Calculated properties

Calculations on Li incorporated on the Mg sublattice (Li_Mg) in magnesium aluminate (MgAl2O4) (#63) with DD-RSH-CAM (remark: further charges may be stable) yield a transition level ε(-/0) measured from the VBM of 2.17 eV and a transition level ε(-/0) measured down from the CBM of 6.93 eV. With HSE06, we obtain for vanadium incorporated on the Ga sublattice in Ag2InGaTe4 (#82) a transition level ε(-/0) measured from the VBM of 0.93 eV and a transition level ε(-/0) measured down from the CBM of 0.20 eV. Calculations on an O-site vacancy (V_O) in barium molybdate (BaMoO4) (#11) (2e site (0.8, 0.25, 0.79)) with r2SCAN with HSE06 band edges (remark: further charges may be stable) yield a transition level ε(+/2+) measured from the VBM of 2.88 eV and a transition level ε(+/2+) measured down from the CBM of 2.72 eV. Calculations on F incorporated on the O sublattice (F_O) in H-type lanthanum disilicate (#2) (Wyckoff position 2i (0.06, 0.98, 0.15)) with HSE06 (remark: further charges may be stable) yield a transition level ε(-/+) measured from the VBM of 5.09 eV and a transition level ε(-/+) measured down from the CBM of 1.79 eV. With HSE06, we obtain for a P-site vacancy (V_P) in Ca5P8 (#12) (Wyckoff position 4i (0.45, 0, 0.34)) a transition level ε(0/+) measured from the VBM of 1.85 eV and a transition level ε(0/+) measured down from the CBM of 0.03 eV. With r2SCAN+rVV10 with HSE06 band edges, we obtain for a Se-on-In antisite defect (Se_In) in AgIn5Se8 (#111) (lattice site 4m, reduced coordinates (0, 0.5, 0.25)) a transition level ε(0/+) measured from the VBM of 0.35 eV, a transition level ε(0/+) measured down from the CBM of 0.83 eV, a transition level ε(-/0) measured from the VBM of 0.75 eV and a transition level ε(-/0) measured down from the CBM of 0.43 eV. With DD-RSH-CAM, we obtain for Si incorporated on the Al sublattice (Si_Al) in Cu2Al2Se3S (#5) (remark: further charges may be stable) a transition level ε(-/+) measured from the VBM of 2.44 eV and a transition level ε(-/+) measured down from the CBM of 0.77 eV. Calculations on Cr incorporated on the Cu sublattice (Cr_Cu) in TlCuThSe3 (#63) with HSE06 yield a transition level ε(0/+) measured from the VBM of 0.80 eV and a transition level ε(0/+) measured down from the CBM of 1.46 eV. Calculations on Al incorporated on the Zn sublattice (Al_Zn) in Zn4O(AsO4)2 (#14) (4e site (0.4, 0.02, 0.85)) with r2SCAN with HSE06 band edges yield a transition level ε(-/+) measured from the VBM of 3.48 eV and a transition level ε(-/+) measured down from the CBM of 0.32 eV. Calculations on an O self-interstitial (O_i) in yttrium indium oxide (YInO3) (#185) with HSE06 yield a transition level ε(+/2+) measured from the VBM of 0.63 eV, a transition level ε(+/2+) measured down from the CBM of 2.95 eV, a transition level ε(0/+) measured from the VBM of 0.91 eV, a transition level ε(0/+) measured down from the CBM of 2.68 eV, a transition level ε(2-/0) measured from the VBM of 2.28 eV and a transition level ε(2-/0) measured down from the CBM of 1.31 eV. With r2SCAN with HSE06 band edges, we obtain for a Si-on-Zn antisite defect (Si_Zn) in ZnSiAsP (#24) a transition level ε(+/2+) measured from the VBM of 1.16 eV, a transition level ε(+/2+) measured down from the CBM of 0.66 eV, a transition level ε(0/+) measured from the VBM of 1.51 eV and a transition level ε(0/+) measured down from the CBM of 0.30 eV. With r2SCAN+rVV10 with HSE06 band edges, we obtain for Ni incorporated on the Ga sublattice (Ni_Ga) in Ag2GaAlSe4 (#82) a transition level ε(-/0) measured from the VBM of 0.82 eV and a transition level ε(-/0) measured down from the CBM of 1.06 eV.